Simulation summary

Task: estimate the hybrid DFT (HSE06) result for ThCe$_{4}$N$_{5}$H$_{4}$ (I$\bar{4}$).
Answer: maximum absolute site-projected moment within Ce spheres 0.24 μB

Q: What does r2SCAN+rVV10 give for hexagonal CdS(0001)A on top of trigonal MgI$_{2}$(0001)?
A: The work of separation (WoS) is 0.280 J/m², the shortest interatomic distance across the interface is 3.35 Å and the interfacial dipole is 0.597 eV.

Task: estimate the DFT (r2SCAN) result for Sn$_{2}$AlInSr$_{3}$ (Imm2).
Answer: absolute value of the nuclear quadrupole coupling constant of aluminum 3.09 MHz and highest NQR transition frequency for Al 0.912 MHz

Task: estimate the PET-MAD-S 1.6 (machine-learned potential) result for InBiTe2 (R3m).
Answer: cell volume per atom 34.8 A^3/atom

Task: estimate the r2SCAN+rVV10 result for cubic LaTe(100) on top of cubic ScN(100) (remark: this method failed a lab check: work of separation).
Answer: work of separation (WoS) 0.93 J/m²

Task: estimate the DFT (r2SCAN) result for GaPd$_{5}$Dy (P4/mmm).
Answer: cell volume per atom 16.8 A^3/atom

Task: estimate the DFT (r2SCAN) result for SrZnSbF (P4/nmm).
Answer: energy above hull (E$_{hull}$) 0.0 meV atom⁻¹, atomization energy per atom 3.65 eV per atom, crystal density 5.58 g cm⁻³ and E$_{form}$ (SOC) -1.978 eV per atom

Task: estimate the DFT (r2SCAN) result for TiCo6Al5 (Cmmm).
Answer: largest magnetic moment from the spin density integrated over an atomic sphere 0.75 μB

Q: What does DFT (r2SCAN) give for NbPt3 (Pm-3m)?
A: The formation energy per atom is -0.56 eV per atom.

Q: What does DFT (r2SCAN) give for TiAgEuO$_{4}$ (Pbcm)?
A: The calculated E$_{gap}$ is 0.00 eV.

Task: estimate the r2SCAN+rVV10 result for hexagonal MoSe$_{2}$(0001) on top of GaSe(0001) (P$\bar{6}$m2).
Answer: work of separation (WoS) 0.260 J/m², shortest interatomic distance across the interface 3.63 Å and interfacial dipole 0.0411 eV

Task: estimate the HISS result for Cu4Zn3 (Immm) (at 7.5 GPa).
Answer: N(E) within ~0.2 eV of E$_{F}$ 0.214 states/eV per atom